cubic Bi12HfO20 (I23)
functional: r2SCAN meta-GGA
volume of the unit cell (66 atoms): 1079 Å³
volume per atom: 16.35 Å³

cubic CoSbTe (P213)
functional: r2SCAN+rVV10
cell volume: 241.2 Å³
number of formula units Z: 4
volume per atom: 20.10 Å³

orthorhombic Sn4O7F (Imm2)
functional: r2SCAN meta-GGA
conventional cell volume: 308.2 Å³
number of atoms in the cell: 24

tetragonal W2FeSn (P-4m2)
functional: r2SCAN meta-GGA
volume of the conventional unit cell (80 atoms): 1438 Å³
volume per atom: 17.98 Å³

orthorhombic TiTaNb2Co4 (Amm2)
functional: DFT (PBEsol)
volume of the conventional unit cell: 213.7 Å³
number of formula units Z: 2

CaPtGe (Imm2)
functional: SevenNet-0 (machine-learned potential)
volume of the conventional unit cell: 245.4 Å³
number of formula units Z: 4

AgPaSe3 (C2/m)
functional: r2SCAN+rVV10
unit cell volume: 535.4 Å³
number of atoms in the cell: 20

orthorhombic Li3CuO2 (Cmme)
functional: r2SCANh
volume of the unit cell (24 atoms): 216.7 Å³

rhombohedral NaLiTa2O6 (R3)
functional: r2SCAN+D3(BJ)
unit cell volume (hexagonal axes): 353.8 Å³
number of atoms in the cell: 30

orthorhombic Na2CuSbS4 (Amm2)
functional: PET-OMat-S (machine-learned potential)
conventional cell volume: 413.7 Å³
number of formula units Z: 2

monoclinic LiYC3Te2 (P21/m)
functional: r2SCAN meta-GGA
unit cell volume: 587.7 Å³
number of atoms in the cell: 28

Ac2H2TeSe (P-3m1)
functional: r2SCAN meta-GGA
cell volume V (6 atoms): 143.0 Å³

La2Sc (R32)
functional: DFT (PBEsol)
unit-cell volume (hexagonal axes, Z = 6): 550.1 Å³
volume per atom: 30.56 Å³

Ni5Pt2 (C2/m)
functional: r2SCAN meta-GGA
unit cell volume (14 atoms): 168.8 Å³

monoclinic MgGeN2 (magnesium germanium nitride) (Cm)
functional: DFT (PBEsol)
unit cell volume (Z = 4): 189.3 Å³
volume per atom: 11.83 Å³

orthorhombic SrMg2In6 (Immm)
functional: DFT (PBEsol)
unit cell volume: 485.1 Å³
number of formula units Z: 2